Computed values

Formula; Symmetry; Case; Theory; Remark; Result
cesium molybdenyl iodate; No. 33; -; DFT-r2SCAN; -; "strongest infrared line wavenumber 597 cm⁻¹; highest infrared intensity among the vibrational modes 1909 km/mol; total IR intensity 8023 km/mol; wavenumber of the highest-lying longitudinal polar phonon 969 cm⁻¹"
Rh2NiS4; No. 227; -; DFT-r2SCAN; -; density of states at the Fermi energy 0.50 per eV per atom
Ba2PdAg2; C2/m; -; DFT-r2SCAN; -; "palladium electric field gradient (Vzz) 7.62 ×10²¹ V/m²; ηQ(Pd) 0.50; Pd quadrupolar coupling magnitude 122 MHz; highest nuclear quadrupole resonance frequency of palladium 34.9 MHz"
rubidium tetraperoxoniobate; No. 121; -; DFT-r2SCAN; -; static dielectric constant ε0 8.2
Zr3S3Se2Te; P3m1; -; DFT (LDA); -; bulk elastic modulus 39 GPa
Sr3Ga10TiO20; C2/m; -; DFT-r2SCAN; -; effective mass of electrons 3.20 m_0
Sc2Se5O13; P-1; -; r2SCAN+rVV10; -; cell volume per atom 13.2 Å3/atom
Sc3Te2Se2; No. 12; -; Eliashberg theory (on r2SCAN's linear response, with PBEsol's spin-orbit correction); -; "Sommerfeld coefficient γ (r2SCAN, SOC-corrected where applicable) 9.47 mJ/(mol K²); anisotropic Eliashberg Tc (r2SCAN, with any spin-orbit correction) 0.0 K; λ 0.30; isotropic Migdal–Eliashberg critical temperature 0.0 K; electron–phonon coupling constant times mean square phonon energy (r2SCAN, including any spin–orbit correction) 108 meV²; α²F-weighted log-average phonon energy from r2SCAN, including any correction for SOC 16.0 meV"
Cd2Pb3O8; No. 12; -; r2SCAN shifted to the HSE06 gap; -; "refractive index nb at 589 nm 2.41; real part of the refractive index at 589 nm with the electric field 28° off the a axis 2.45; index of refraction at 589 nm for light polarized 41° from the c-axis 2.49"
non-crystalline B2O3-SiO2-ZrO2 (29.9 mol% B2O3 and 29.9 mol% ZrO2, balance SiO2); -; -; r2SCAN with HSE06's shift; a learned potential made the glass; "theoretical Eg (Tauc) 5.812 eV; refractive index n at λ = 633 nm 1.646"
palladium(II) selenide; No. 186; -; DFT-HSE06; -; "density of states within about 0.2 eV of the Fermi energy 0.689 states/eV per atom; ⟨vF⟩ 5.097 10⁵ m/s"
AmFeSr2O6; No. 225; -; r2SCAN+U shifted to the HSE06 gap; -; "α_direct at λ = 589 nm 0.00 per μm; maximum theoretical PV efficiency for a 0.5-micrometer-thick absorber (direct absorption only) 4.9 %"
Cd3BeS4; I-42m; -; DFT-HSE06; -; "Nv*K* for holes (HSE06) 1.1; smallest eigenvalue of the HSE06 hole effective mass tensor 0.93 m_0; largest principal hole effective mass (HSE06) 0.97 m_0; HSE06 minimum direct VB1–VB2 splitting near the VBM 0.04 eV; assured Nv*K* for holes (HSE06) 1.1; assured hole density-of-states effective mass (HSE06) 1.01 m_0"
AlZn2Sc; No. 123; -; DFT-r2SCAN; -; "Bader volume averaged over Sc sites 11.3 Å3; Bader volume averaged over Zn sites 18.8 Å3; Bader volume averaged over Al sites 17.4 Å3"
InZnPS; No. 160; T = 600 K; DFT-r2SCAN; -; "κph ∥ a 5.3 W/mK; lattice contribution to the b-axis thermal conductivity 5.3 W/mK; LTC along the c-axis 6.3 W/mK"
Al4Cu7Mn; No. 2; -; DFT-r2SCAN; -; "Mn 3d PDOS at EF (states/eV/Mn atom) 0.66; Cu 3d PDOS at EF (states/eV/Cu atom) 0.083; Al 3p PDOS at EF (states/eV/Al atom) 0.29"
Ni2Co(PO4)2; P21; -; r2SCAN+U; -; Curie-Weiss temperature θCW -29 K
RuSc2B6; No. 55; -; DFT-r2SCAN; -; "bare intraband plasma frequency ħω_p 1.91 eV; minimum unscreened plasma energy over polarizations 1.34 eV; energy of the lowest plasmon mode 21.86 eV; solar absorptance of an opaque sample 52 %; light transmittance τv of a 10 nm layer 24 %; width of the energy range where the principal components of Re ε differ in sign 0.00 eV"
Ga10AgLa2; No. 139; -; DFT-r2SCAN; -; "avg. Bader charge (La) 1.49 e; avg. Bader charge (Ag) -0.59 e; avg. Bader charge (Ga) -0.24 e"
Mn3Ir3CrV; No. 187; +2% uniaxial strain parallel to [11-20]; DFT-PBEsol; -; lowest zone-centre optic mode frequency (negative when imaginary) 105.2 cm⁻¹
calcium magnesium orthosilicate; No. 62; -; DFT-r2SCAN; -; "density-of-states mass of conduction electrons 0.44 m_0; effective density of states at the conduction band edge at 300 K 7.2e+18 cm⁻³; ΔE to next CB 1.40 eV; effective mass of a hole (m*h) 3.0 m_0; DOS effective mass m*_DOS (holes) 5.0 m_0; effective density of states for holes at T = 300 K 2.8e+20 cm⁻³"
Mn4Mg4Si3Ge; No. 107; +1.5% uniaxial strain parallel to [110]; DFT-HSE06; not the ground state; theoretical band gap 0.00 eV
Rb3As2; No. 15; -; DFT-HSE06; -; theoretical direct band gap 0.16 eV
Zr2SiO6; No. 14; -; DFT-r2SCAN; -; theoretical band gap 4.43 eV